2H-copper indium oxide (No. 194) / DFT (LDA) / unit cell volume (8 atoms) 105.2 Å³
neon (No. 225) / PBEsol+D3(BJ) / cell volume 80.54 Å³ / number of atoms in the cell 4
Ca<sub>2</sub>LaPdPt<sub>2</sub>Sn<sub>3</sub> (No. 38) / PET-OMat-S (machine-learned potential) / conventional cell volume 417.8 Å³ / number of formula units Z 2 / volume per atom 23.21 Å³
HfAu2Zn (Fm-3m) / MACE-MPA-0 (machine-learned potential) / cell volume V (Z = 4) 285.8 Å³
S (P3121) / PBE+D3(BJ) / cell volume V (3 atoms) 71.50 Å³
rubidium silicofluoride (No. 225) / DFT (PBEsol) / unit cell volume 597.3 Å³ / number of atoms in the cell 36 / volume per atom 16.59 Å³
MgCrO4 (Cmcm) / DFT (r2SCAN) / cell volume (24 atoms) 288.2 Å³ / volume per atom 12.01 Å³
As<sub>2</sub>In<sub>2</sub>Sr (No. 166) / DFT (r2SCAN) / unit cell volume (hexagonal axes) 429.1 Å³ / number of formula units Z 3
HgPb<sub>2</sub>S<sub>5</sub>Sn<sub>2</sub> (No. 8) / PET-MAD-S 1.6 (machine-learned potential) / unit cell volume (20 atoms) 518.0 Å³ / volume per atom 25.90 Å³
LiOH·3H<sub>2</sub>O (No. 11) / r2SCAN+D4 / conventional cell volume 157.9 Å³ / number of atoms in the cell 24
Ge<sub>2</sub>HfO<sub>8</sub>Si (No. 12) / DFT (PBEsol) / unit cell volume (Z = 2) 233.1 Å³ / volume per atom 9.713 Å³
AuWZr<sub>2</sub> (No. 123) / DFT (PBEsol) / volume of the conventional unit cell 75.01 Å³ / number of atoms in the cell 4
MoN<sub>2</sub>W (No. 156) / DFT (PBE) / unit-cell volume (16 atoms) 162.9 Å³
cadmium orthogermanate (No. 148) / DFT (r2SCAN) / conventional cell volume (hexagonal axes) 1874 Å³ / number of formula units Z 18
Al3PAs2 (Imm2) / DFT (r2SCAN) / volume of the conventional unit cell (Z = 2) 264.8 Å³
AgCu (No. 156) / EAM (force field) / unit cell volume (Z = 2) 58.23 Å³ / volume per atom 14.56 Å³
Be<sub>4</sub>CMg<sub>3</sub>N<sub>2</sub>O<sub>2</sub> (No. 166) / DFT (r2SCAN) / unit-cell volume (hexagonal axes) 286.2 Å³ / number of formula units Z 3
In<sub>2</sub>Se<sub>5</sub>Ti (No. 2) / r2SCAN+rVV10 / volume of the unit cell 406.7 Å³ / number of formula units Z 2
CNbSiW (No. 156) / DFT (PBEsol) / unit cell volume (Z = 1) 51.98 Å³
BaCd2Sb2 (P-3m1) / DFT (PBE) / volume of the unit cell (5 atoms) 167.0 Å³ / volume per atom 33.40 Å³
CdHg<sub>2</sub>Te<sub>3</sub> (No. 21) / DFT (LDA) / unit cell volume 802.8 Å³ / number of atoms in the cell 24
Ge<sub>2</sub>Se<sub>6</sub>Sn (No. 15) / DFT (r2SCAN) / unit cell volume 1052 Å³ / number of formula units Z 4 / volume per atom 29.22 Å³
Lu<sub>6</sub>NO<sub>17</sub>Sc<sub>5</sub>Si (No. 8) / r2SCAN0 / unit cell volume (60 atoms) 745.8 Å³
Pb8Se7Te (C2/m) / DFT (PBEsol) / volume of the unit cell 924.1 Å³ / number of formula units Z 2
KScNb2O6 (P4/mmm) / MACE-MPA-0 (machine-learned potential) / unit cell volume (10 atoms) 130.1 Å³
Fe3Ni4Ga (I4/mmm) / DFT (r2SCAN) / unit cell volume (Z = 2) 182.7 Å³
CaLa2Li3 (P4/mmm) / BEEF-vdW / unit-cell volume 178.9 Å³ / number of atoms in the cell 6 / volume per atom 29.82 Å³
NbWS2Se2 (P-6m2) / GFN1-xTB (tight binding) / conventional cell volume 104.2 Å³ / number of formula units Z 1 / volume per atom 17.37 Å³
wurtzite gallium mononitride (No. 186) / DFT (LDA) / volume of the conventional unit cell (Z = 2) 44.36 Å³ / volume per atom 11.09 Å³
La2SbO2 (I4/mmm) / BEEF-vdW / volume of the unit cell (10 atoms) 234.8 Å³ / volume per atom 23.48 Å³
AuIn<sub>2</sub>Ti<sub>3</sub> (No. 123) / DFT (PBEsol) / conventional cell volume (6 atoms) 106.3 Å³
CaO<sub>3</sub>Sn<sub>2</sub> (No. 62) / HSE06+D3 / cell volume (24 atoms) 411.8 Å³ / volume per atom 17.16 Å³